When ScNi3Ge2 in P6/mmm is calculated with r2SCAN meta-GGA, the absorption of a small sphere in water (400 to 700 nm) is 15 μm²/μm³ and the absorption of a small sphere in water (700 to 1350 nm) is 6.6 μm²/μm³.
When CaIn2P2 in P63/mmc is calculated with r2SCAN shifted to the HSE06 gap, the theoretical onset above band gap is 0.38 eV, the onset of direct absorption at 10 per μm is 2.67 eV, the direct absorption at 589 nm is 2.8 per μm and the efficiency of an ideal solar cell 0.5 μm thick by direct absorption is 22.1 %.
When RuB (ruthenium monoboride) in P63/mmc, No. 194 is calculated with r2SCAN meta-GGA, the formation energy is -0.3 eV per atom.
When Sr5BiAs2 in I4/mcm is calculated with HISS, the density of states within about 0.4 eV of the Fermi level is 0.270 states/eV per atom.
When a hexagonal Tb(0001)/rhombohedral Ba3Nb2O8(01-15) stack, coincidence cell 2 is calculated with r2SCAN+rVV10, the shortest distance across is 2.19 Å and the interface dipole is 1.04 eV.
We ran r2SCAN meta-GGA on SrPdCuAl5 in Imm2 and found that its plasma frequency is 5.20 eV, its rms Fermi velocity is 8.70 ×10⁵ m/s, its resistivity times mean free path is 16.5 ×10⁻¹⁶ Ω m², its lowest plasma frequency is 4.79 eV, its highest plasma frequency is 5.89 eV and its resistivity times mean free path along best axis is 13.3 ×10⁻¹⁶ Ω m².
We ran DFT (PBEsol) on Co2Zn2Ge in P-3m1 (-1.6% uniaxial strain along [11-20]) and found that its volume is 13 Å³ per atom.
We ran r2SCAN meta-GGA on Ba2YRhO6 in Fm-3m, No. 225 and found that its highest NQR line (O) is 1.27 MHz.
We ran DFT-LDA on Mg2RuIrZn2 in Amm2, No. 38 (1/1 SL) and found that its net magnetic moment is 0.0 μB per atom.
When AmRe3O12 in P63/m, No. 176 is calculated with r2SCAN meta-GGA, the energy above hull is 0.0 meV/atom, the cohesive energy is 5.74 eV/atom, the density is 5.86 g/cm³ and the formation energy with spin-orbit coupling is -2.046 eV/atom.
We ran HSE06 hybrid DFT on SmMgIn in P-62m, No. 189 and found that its undoped Seebeck coefficient (300 K) is -11 μV/K, its undoped Seebeck coefficient (600 K) is -18 μV/K and its undoped Seebeck coefficient (900 K) is -21 μV/K.
When Zn3BeS4 in I-42m is calculated with evGW0, the theoretical band gap is 4.6 eV.
We ran r2SCAN + SOC on electrons in ordered Sn0.25Ge0.25Si0.5 in I-42d, No. 122 (remark: The undoped crystal's own electrons and holes change the coefficient by 10 μV/K or more up to 10¹⁹ per cm³ at 900 K, and the second set's often at heavier doping and lower temperature too. Those values hang on the gap, and on giving electrons and holes the same relaxation time. r2SCAN usually makes a gap too narrow. HSE06 gives these bands a gap of 0.97 eV) and found that its highest power factor over relaxation time (300 K) is 21 ×10¹⁰ W/(m K² s), its highest power factor over relaxation time (600 K) is 75 ×10¹⁰ W/(m K² s) and its highest power factor over relaxation time (900 K) is 140 ×10¹⁰ W/(m K² s).
When Ca2CuGa in P21/m, No. 11 is calculated with r2SCAN meta-GGA, the resistivity times mean free path along worst axis is 53.5 ×10⁻¹⁶ Ω m².
We ran r2SCAN+U on NaUI4Br2 in C2 and found that its hole mass (at 3° from [101]) is 1.4 m_e, its hole mass (along b) is 4.9 m_e and its hole mass (at 2° from [10−1]) is 8.8 m_e.
When ordered Cs0.5Rb0.5Te in Pmc21, No. 26 is calculated with DFT (PBEsol), the longitudinal speed of sound in a polycrystal is 2.244 km/s, the transverse speed of sound in a polycrystal is 1.283 km/s and the elastic Debye temperature is 123.6 K.